Computed values

r2SCAN run on V4W4Mo3 (C2/m, No. 12), (80-1) surface, terminated by V4W4Mo3 over V4W4Mo3 finished: surface formation energy = 3.16 J m⁻²
r2SCAN run on ZrReN3 (Cmcm, No. 63), (130) surface finished: surface formation energy = 1.42 J m⁻²
HSE06 run on GaB2As2Sb (Imm2, No. 44), (100) surface, t_film = 7.1 Å (remark: doubtful: it includes the strain energy of another functional's geometry) finished: surface formation energy = 0.69 J m⁻²
r2SCAN run on Sc6Ga2CO (P4/mmm, No. 123), (101) surface, terminated by a half layer of Sc2O over ScGa finished: surface formation energy = 1.67 J m⁻²
r2SCAN run on PuB6 (plutonium hexaboride) (Pm-3m, No. 221), (100) surface, terminated by a half layer of Pu over B finished: surface formation energy = 2.54 J m⁻²
MEAM (force field) run on MnCo8 (I4/mmm, No. 139), (001) surface, t_film = 6.9 Å finished: surface formation energy = 2.02 J m⁻²
r2SCAN+rVV10 run on NaLiCa4Sb2O2 (I4/mmm), (001) surface finished: surface formation energy = 1.21 J m⁻²
r2SCAN run on WTc3C2 (P-6m2), (20-23) surface finished: surface formation energy = 3.36 J m⁻²
PBEsol+SOC run on CoCuSn4 (P4/mmm, No. 123), (101) surface, t_film = 3.6 Å (remark: doubtful: it includes the strain energy of another functional's geometry) finished: surface formation energy = 0.77 J m⁻²
r2SCAN run on Rh5Pt2 (C2/m, No. 12), (31-1) surface finished: surface formation energy = 2.08 J m⁻²
r2SCAN run on Mn3Al2Ge (Cmmm), (131) surface finished: surface formation energy = 1.25 J m⁻²
r2SCAN+rVV10 run on Li2TiSe3 (C2/m, No. 12), (131) surface finished: surface formation energy = 0.46 J m⁻²